DFT results

* fluorite CdF2: PBEsol+D3 unit cell volume (Z = 4) 156.1 Å³
* NiSc2O4 (space group P-1): r2SCAN+U volume of the unit cell (21 atoms) 234.2 Å³, volume per atom 11.15 Å³
* In2BAs3 (space group I-4m2, No. 119): PET-MAD-S 1.6 (machine-learned potential) volume of the conventional unit cell (12 atoms) 273.9 Å³
* PtNi2TeO6 (space group R3, No. 146): MACE-MPA-0 (machine-learned potential) unit cell volume (hexagonal axes, 30 atoms) 354.7 Å³, volume per atom 11.82 Å³
* Pd7Pt2Pb (space group Cmmm, No. 65): DFT (PBE) unit cell volume 322.8 Å³, number of formula units Z 2
* Nb2AsP (space group Pc, No. 7): DFT (r2SCAN) cell volume (8 atoms) 134.2 Å³, volume per atom 16.77 Å³
* B5AlN4As2 (space group R3, No. 146): DFT (PBEsol) unit-cell volume (hexagonal axes) 342.2 Å³, number of atoms in the cell 36
* CsPbBiS3 (space group P21/m, No. 11): r2SCAN+rVV10 cell volume 351.5 Å³, number of atoms in the cell 12
* wurtzite-derived Zn2PN3: DFT (PBEsol) unit cell volume (24 atoms) 249.8 Å³
* NbNi3 (space group Pm-3m): MACE-MPA-0 (machine-learned potential) conventional cell volume 50.47 Å³, number of formula units Z 1
* Pd5RuGe3 (space group Amm2, No. 38): DFT (PBEsol) unit cell volume 265.5 Å³, number of atoms in the cell 18
* Mg2Sn2P3Sb (space group C2): DFT (PBEsol) cell volume 429.6 Å³, number of formula units Z 2
* Sc2TiNbO7 (space group Cm, No. 8): DFT (r2SCAN) volume of the conventional unit cell 296.2 Å³, number of formula units Z 2
* Sc4As2PS (space group Imma, No. 74): DFT (r2SCAN) unit cell volume (32 atoms) 620.2 Å³, volume per atom 19.38 Å³
* Pb3As2 (space group R-3m): r2SCAN+rVV10 conventional cell volume (hexagonal axes) 429.6 Å³, number of formula units Z 3
* B20 RuGe (space group P213, No. 198): PET-MAD (a learned potential that was trained on r2SCAN), at its own relaxed structure and not DFT's volume of the conventional unit cell (8 atoms) 115.5 Å³
* PbHg2MgTe4 (space group R3m, No. 160): SOGGA unit cell volume (hexagonal axes) 875.6 Å³, number of atoms in the cell 24
* gamma′-Fe3PtN: DFT (r2SCAN) cell volume V 56.90 Å³, number of formula units Z 1
* Hf2WAl2Ga (space group C2/m, No. 12): DFT (PBEsol) unit cell volume 204.2 Å³, number of atoms in the cell 12, volume per atom 17.02 Å³
* Sr3SnO4 (space group Cm, No. 8): DFT (r2SCAN) conventional cell volume (Z = 2) 274.6 Å³
* delta-AuSn (space group P63/mmc): WC unit-cell volume (Z = 2) 90.99 Å³
* 1T-PdSe2: rev-vdW-DF2 unit cell volume (3 atoms) 59.69 Å³
* MgZnSe2 (space group R3m, No. 160): PBEsol+D3(BJ) unit-cell volume (hexagonal axes) 281.3 Å³, number of formula units Z 3, volume per atom 23.44 Å³
* half-Heusler ZrCoSb (space group F-43m, No. 216): DFT-LDA unit cell volume (Z = 4) 214.2 Å³